DFT results

At the r2SCAN level, the (10-10) surface of Li7In2 (P-3m1) (remark: perhaps lowered by a distortion) shows a surface energy of 0.60 J/m2.

According to r²SCAN with HSE06 band edges, interstitial O in BaTi5O11 (P21/c) (remark: further charges may be stable) has a zero phonon line (hole capture at charge -2) of 2.25 eV, a relaxation energy (hole capture at charge -2) of 1.12 eV, a mean phonon energy (hole capture at charge -2) of 53 meV, a lower bound on the Huang Rhys factor (hole capture at charge -2) of 21.0, a classical barrier to nonradiative capture (hole capture at charge -2) of 0.28 eV and an emission peak if radiative (hole capture at charge -2) of 1.12 eV.

According to r²SCAN+U+rVV10, triclinic TcCu$_2$KBr$_8$ (#2) has a field gradient Vzz (K) of -1.83 ×10²¹ V/m², a field gradient's asymmetry (K) of 0.10, a quadrupole coupling size (K) of 2.67 MHz, a highest NQR line (K) of 1.34 MHz, a field gradient Vzz (Cu) of -5.56 ×10²¹ V/m² and a field gradient's asymmetry (Cu) of 0.77.

At the r2SCAN level, Sr2Sn(OH)8 (P21/c) shows a highest polar longitudinal frequency of 3768 cm-1.